Simulation summary

[r2SCAN+rVV10] rhombohedral Eu2NI (R-3m): sizes of spin moments (with spin-orbit coupling, Eu) = 6.63 μB, sizes of spin moments (with spin-orbit coupling, N) = 0.23 μB, net spin moment (with spin-orbit coupling) = 13.96 μB per formula unit
[r2SCAN+U+rVV10] tetragonal thallium mercury vanadium chloride Tl2HgVCl6 (I4/m): sizes of spin moments (with spin-orbit coupling, V) = 2.46 μB, net spin moment (with spin-orbit coupling) = 3.00 μB per formula unit
[DFT-r2SCAN] monoclinic lithium silver plutonium sulfide Li3AgPu2S6 (C2/m): sizes of spin moments (with spin-orbit coupling, Pu) = 3.84 μB, net spin moment (with spin-orbit coupling) = 7.72 μB per formula unit
[DFT-r2SCAN] ScAmSe3 (Cmcm): sizes of spin moments (with spin-orbit coupling, Am) = 5.85 μB, net spin moment (with spin-orbit coupling) = 5.87 μB per formula unit
[DFT-r2SCAN] orthorhombic TiFeNiIr intermetallic (Pmmm): sizes of spin moments (with spin-orbit coupling, Ti) = 0.43 μB, sizes of spin moments (with spin-orbit coupling, Fe) = 2.76 μB, sizes of spin moments (with spin-orbit coupling, Ni) = 0.34 μB, sizes of spin moments (with spin-orbit coupling, Ir) = 0.25 μB, net spin moment (with spin-orbit coupling) = 2.65 μB per formula unit
[r2SCAN+U+rVV10] monoclinic sodium thallium manganese chloride NaTlMnCl4 (P2_1/m): sizes of spin moments (with spin-orbit coupling, Mn) = 4.29 μB
[DFT-r2SCAN] cubic Fe2HfSn intermetallic (Fm-3m): sizes of spin moments (with spin-orbit coupling, Fe) = 2.15 μB
[r2SCAN+rVV10] orthorhombic YbCmTe3 (Cmcm): sizes of spin moments (with spin-orbit coupling, Yb) = 0.39 μB, sizes of spin moments (with spin-orbit coupling, Cm) = 6.69 μB, net spin moment (with spin-orbit coupling) = 6.31 μB per formula unit
[r2SCAN+U] cubic francium silver iron fluoride Fr2AgFeF6 (Fm-3m): sizes of spin moments (with spin-orbit coupling, Fe) = 4.08 μB
[r2SCAN+rVV10] monoclinic lithium barium uranium selenide Li3Ba2USe6 (C2/m): sizes of spin moments (with spin-orbit coupling, U) = 1.22 μB
[r2SCAN+U] CoPtCrO6 (C2/c): sizes of spin moments (with spin-orbit coupling, Co) = 2.93 μB, sizes of spin moments (with spin-orbit coupling, Pt) = 0.24 μB, sizes of spin moments (with spin-orbit coupling, Cr) = 1.83 μB, sizes of spin moments (with spin-orbit coupling, O) = 0.28 μB, net spin moment (with spin-orbit coupling) = 2.93 μB per formula unit
[DFT-r2SCAN] hexagonal copper uranium sulfide Cu2U3S7 (P6_3): sizes of spin moments (with spin-orbit coupling, U) = 1.80 μB, net spin moment (with spin-orbit coupling) = 5.65 μB per formula unit